Simulation summary

PBEsol+DMFT gives HfMo2VC4 in P4/mmm a Sommerfeld constant of 10.656 mJ/(mol K²).
r2SCAN predicts that LaFeSiN in No. 129 has an E_hull of 0.0 meV atom⁻¹, an E_coh of 5.54 eV atom⁻¹, an electronic DOS g(EF) of 0.26 per eV per atom, an unrenormalised electronic heat capacity coefficient of 2.48 mJ/(mol K²) and a mass per unit volume of 6.32 g/cc.
r2SCAN+rVV10 gives BaAl2Te4 in No. 125 a vibrational contribution to the entropy at 50 K of 54.6 J/(mol K), a vibrational contribution to the entropy at 100 K of 126.0 J/(mol K), a vibrational contribution to the entropy at 200 K of 222.6 J/(mol K), a vibrational contribution to the entropy at 298 K of 286.3 J/(mol K), a vibrational contribution to the entropy at 600 K of 404.6 J/(mol K) and a vibrational contribution to the entropy at 1000 K of 492.8 J/(mol K).
PBEsol+DMFT gives Rb2AgNiF6 in No. 225 a Sommerfeld constant of 44.20 mJ/(mol K²).